DFT results

MACE-MPA-0+D3(BJ) (machine-learned potential) predicts that CdHgZn<sub>3</sub>S<sub>3</sub>Te<sub>2</sub> in Cm has a conventional cell volume of 495.9 Å³ and a number of atoms in the cell of 20. r2SCAN+rVV10 gives CsBiO2 in Pma2 a cell volume of 198.5 Å³ and a number of atoms in the cell of 8. r2SCAN+rVV10 gives Na<sub>2</sub>ZnZrSe<sub>4</sub> in Cm a volume of the conventional unit cell of 372.8 Å³, a number of atoms in the cell of 16 and a volume per atom of 23.30 Å³. EAM (force field) predicts that B2 PdCu in Pm-3m has a unit-cell volume (2 atoms) of 27.31 Å³. MS2 predicts that alpha-iron disilicide has a volume of the conventional unit cell (Z = 1) of 36.78 Å³. DFT-PBEsol gives K<sub>2</sub>LiScBr<sub>6</sub> in P4/mbm a cell volume (Z = 2) of 587.0 Å³. MACE-MPA-0 (machine-learned potential) predicts that YPb<sub>2</sub>SbO<sub>6</sub> in C2/m has a unit cell volume of 296.9 Å³, a number of formula units Z of 2 and a volume per atom of 14.84 Å³. DFT-PBE gives MgZnCd4O6 in C2 a volume of the unit cell (Z = 2) of 370.7 Å³. PET-OMat-S (machine-learned potential) predicts that NaP3 in R-3m (remark: doubtful: it relaxed to a cell whose proportions differ from the given one's by over 8%) has a unit cell volume (hexagonal axes, Z = 3) of 390.1 Å³. PET-MAD-S 1.6 (machine-learned potential) gives Al7PAs4Sb2 in R3m a unit cell volume (hexagonal axes) of 1023 Å³, a number of atoms in the cell of 42 and a volume per atom of 24.35 Å³. DFT-PBEsol predicts that Ti<sub>6</sub>IrCu in Pm-3 has a cell volume V of 120.6 Å³ and a number of formula units Z of 1. SCAN gives L12 TiPd<sub>3</sub> in Pm-3m a unit-cell volume (Z = 1) of 58.43 Å³ and a volume per atom of 14.61 Å³. hybrid DFT (HSE06) predicts that Ti<sub>5</sub>TaAl<sub>2</sub>C<sub>4</sub> in P3m1 has a unit-cell volume of 151.1 Å³ and a number of atoms in the cell of 12. PET-OMAD-S (machine-learned potential) gives Hf<sub>4</sub>CN<sub>3</sub> in Pm-3m a unit cell volume of 92.55 Å³ and a number of formula units Z of 1. DFT-PBEsol gives TiNbRu in I4mm a cell volume of 92.59 Å³, a number of atoms in the cell of 6 and a volume per atom of 15.43 Å³. vdW-DF3-opt2 predicts that Ag<sub>7</sub>Cu in I4/mmm has a cell volume V (16 atoms) of 264.4 Å³ and a volume per atom of 16.52 Å³. PET-OMAD-S (machine-learned potential) gives Ca2ZnWO6 in Fm-3m a volume of the conventional unit cell (Z = 4) of 479.1 Å³. DFT-PBEsol gives MgLa<sub>2</sub>NbO<sub>6</sub> in R-3 a volume of the conventional unit cell (hexagonal axes) of 375.1 Å³, a number of atoms in the cell of 30 and a volume per atom of 12.50 Å³. DFT (r2SCAN) predicts that Co<sub>3</sub>Mn<sub>10</sub>N<sub>13</sub> in C2/m has a unit-cell volume (Z = 2) of 458.6 Å³. DFT (r2SCAN) gives Mg2IrRhZn4 in Amm2 a unit-cell volume (Z = 2) of 258.9 Å³. DFT (r2SCAN) predicts that W<sub>3</sub>MoS<sub>12</sub> in P4 has a conventional cell volume of 402.8 Å³, a number of atoms in the cell of 16 and a volume per atom of 25.17 Å³. DFT (r2SCAN) gives Sn<sub>2</sub>CuIn in P4/mmm a unit-cell volume (4 atoms) of 90.75 Å³. MACE-MPA-0 (machine-learned potential) gives Cr3Si-type V<sub>3</sub>As a conventional cell volume of 104.4 Å³ and a number of atoms in the cell of 8. DFT-PBEsol gives AgCuSb in F-43m a conventional cell volume of 227.2 Å³ and a number of atoms in the cell of 12. GFN1-xTB (tight binding) gives In<sub>4</sub>NPAs<sub>2</sub> in P-4m2 a cell volume of 193.6 Å³ and a number of formula units Z of 1. HSE06+D3(BJ) gives silicon(IV) selenide in P-3m1 a volume of the conventional unit cell (3 atoms) of 60.41 Å³ and a volume per atom of 20.14 Å³. r2SCAN+SOC predicts that PtPbSeTe in P4/mmm has a unit cell volume (Z = 1) of 98.76 Å³. DFT (r2SCAN) predicts that LiSiSe<sub>2</sub> in P-1 has a volume of the unit cell of 545.8 Å³ and a number of atoms in the cell of 24. PET-OMat-S (machine-learned potential) gives Co4ZnAl3 in P4/mmm a unit cell volume of 93.19 Å³, a number of formula units Z of 1 and a volume per atom of 11.65 Å³. PET-OMAD-S (machine-learned potential) predicts that CaAuAs in I41md has a unit cell volume of 270.1 Å³, a number of formula units Z of 4 and a volume per atom of 22.51 Å³. DFT-PBEsol gives Ga<sub>4</sub>AlAs<sub>2</sub>Sb<sub>3</sub> in Cm a volume of the conventional unit cell (20 atoms) of 522.8 Å³ and a volume per atom of 26.14 Å³. r2SCAN+rVV10 predicts that C<sub>16</sub>H<sub>20</sub>CuMo<sub>6</sub>N<sub>6</sub>O<sub>22</sub> in P-1 has a unit cell volume of 728.5 Å³ and a number of formula units Z of 1.